InGa$_{2}$AlP$_{4}$ (Amm2) by GFN1-xTB (tight binding) => unit-cell volume 366.6 Å³, number of formula units Z 2
LaNiCd (P-62m) by r²SCAN => unit-cell volume (9 atoms) 198.2 Å³
Cu$_{2}$ZrS$_{3}$ (P2$_{1}$/m) by r2SCAN+D3(BJ) => unit-cell volume 227.0 Å³, number of formula units Z 2
V$_{2}$IrRh$_{5}$ (Amm2) by r²SCAN => unit-cell volume (16 atoms) 215.6 Å³
LiAg$_{3}$Lu$_{4}$Te$_{8}$ (P-3m1) by GGA-PBEsol => unit-cell volume (Z = 1) 423.2 Å³, volume per atom 26.45 Å³
scheelite-type hafnium silicate by r²SCAN => unit-cell volume 233.0 Å³, number of atoms in the cell 24
bixbyite alumina by HSE => unit-cell volume 698.9 Å³, number of atoms in the cell 80
silicon carbide (SiC) (P3m1) by SevenNet-l3i5 (machine-learned potential) => unit-cell volume (6 atoms) 62.17 Å³
VPdNi (P-6m2) by HISS => unit-cell volume (3 atoms) 37.98 Å³
V$_{13}$Mn$_{3}$ (Amm2) by r²SCAN => unit-cell volume 414.1 Å³, number of formula units Z 2
Y$_{2}$NiS (Cmcm) by r²SCAN => unit-cell volume (Z = 4) 334.2 Å³
rhombohedral Bi2Te3 (R-3m) by PBE+D3(BJ) => unit-cell volume (hexagonal axes) 504.4 Å³, number of formula units Z 3
TiNb$_{2}$CN$_{2}$ (P3m1) by PET-OMat-S (machine-learned potential) => unit-cell volume 65.83 Å³, number of atoms in the cell 6, volume per atom 10.97 Å³
CdHgZn$_{2}$S$_{4}$ (I-42m) by r²SCAN => unit-cell volume (16 atoms) 359.4 Å³
LiTiRhGe (F-43m) by MS2 => unit-cell volume 216.8 Å³, number of atoms in the cell 16
Sr$_{3}$VMnO$_{8}$ (R3m) by SevenNet-0 (machine-learned potential) => unit-cell volume (hexagonal axes, Z = 3) 567.6 Å³, volume per atom 14.56 Å³